| compound | symmetry | method | mean distance d_avg of the 6 nearest atoms from the P site [Å] |
|---|---|---|---|
| Sc6P3TeSe2 | C2/m | r2SCAN | 2.622 |